Simulation summary

According to r²SCAN, MoP (P-6m2) has an imaginary part of the dielectric constant due to interband transitions at 0.5 eV of 2.6, an imaginary part of the dielectric constant due to interband transitions at 0.75 eV of 5.0, an imaginary part of the dielectric constant due to interband transitions at 1 eV of 9.4, an imaginary part of the dielectric constant due to interband transitions at 1.25 eV of 8.5, an imaginary part of the dielectric constant due to interband transitions at 1.5 eV of 8.6 and an imaginary part of the dielectric constant due to interband transitions at 2 eV of 19.
At the HSEsol level, dinickel phosphide (P-62m, #189) shows a magnetic moment per atom of 0.0 Bohr magnetons per atom.
At the r²SCAN level, RbLi2BN2 (I4/mmm) shows a m* of holes parallel to the (001) plane of 3.0 m₀ and a m*h,∥c of 0.64 m₀.
According to r2SCAN with spin–orbit coupling, HgGeSe (P3m1, #156) (remark: The undoped crystal's own electrons and holes change the coefficient by 10 μV/K or more up to 10¹⁹ per cm³ at 300 K, up to 10²⁰ at 600 K and up to 10²⁰ at 900 K, and the second set's often at heavier doping and lower temperature too. Those values, of which some even have their sign reversed, hang on the gap, and on giving electrons and holes the same relaxation time. r2SCAN usually makes a gap too narrow. HSE06 gives these bands a gap of 0.20 eV) has a thermopower of the undoped material at room temperature assuming DOS-proportional scattering of -47 μV/K, a thermopower of the undoped material at 600 K assuming DOS-proportional scattering of -44 μV/K and a thermopower of the undoped material at 900 K assuming DOS-proportional scattering of -38 μV/K.